Simulation summary

yttrium manganese aluminum oxide (Y2MnAlO6) (R-3) was studied in PET-OMat-S (machine-learned potential), where its unit cell volume (hexagonal axes) equals 329.7 Å³ and its number of formula units Z equals 3.
Within r2SCAN, intermetallic CrNi6Cu (P4/mmm) is found to have a unit cell volume of 86.56 Å³ and a number of formula units Z of 1.
NbSiC2 (P63mc) was studied in SevenNet-0 (machine-learned potential), where its unit cell volume (8 atoms) equals 98.68 Å³ and its volume per atom equals 12.33 Å³.
Ti2NbMn3 (P4/mmm) was studied in LDA, where its unit cell volume equals 76.40 Å³ and its number of formula units Z equals 1.
Within PBEsol, MgSnN2 (I-42d) is found to have a unit cell volume of 223.1 Å³, a number of atoms in the cell of 16 and a volume per atom of 13.95 Å³.
Within r2SCAN, lanthanum manganese carbide (LaMnC2) (Amm2) is found to have a unit cell volume (8 atoms) of 117.1 Å³.
lanthanum platinum nickel nitride (La2PtNiN) (P4/mmm) was studied in PET-OMat-S (machine-learned potential), where its unit cell volume (Z = 1) equals 99.12 Å³.
Within r2SCAN, LiCdPS4 (I-4) is found to have a unit cell volume of 329.8 Å³, a number of atoms in the cell of 14 and a volume per atom of 23.56 Å³.
Ca2Ga3Ge (Cm) was studied in LDA, where its unit cell volume equals 239.4 Å³ and its number of formula units Z equals 2.
zinc nitride (ZnN6) (C2) was studied in PET-OMat-S (machine-learned potential), where its unit cell volume equals 432.2 Å³ and its number of atoms in the cell equals 28.
Within MACE-MPA-0+D3(BJ) (machine-learned potential), CClAs (I4mm) is found to have a unit cell volume (6 atoms) of 220.5 Å³.
Within r2SCAN, iron arsenide (Fe3As) (P6_3/mmc) is found to have a unit cell volume of 101.0 Å³, a number of atoms in the cell of 8 and a volume per atom of 12.63 Å³.
Cd(OH)Br (P63mc) was studied in r2SCAN+rVV10, where its unit cell volume (Z = 2) equals 128.0 Å³.
Within r2SCAN, Ba2Pt3H12 (I4/mmm) is found to have a unit cell volume (34 atoms) of 411.7 Å³.
SrMgAu5 (I-4m2) was studied in r2SCAN, where its unit cell volume equals 282.5 Å³ and its number of atoms in the cell equals 14.
RbHBrI (Pm) was studied in MS0, where its unit cell volume equals 174.4 Å³ and its number of atoms in the cell equals 4.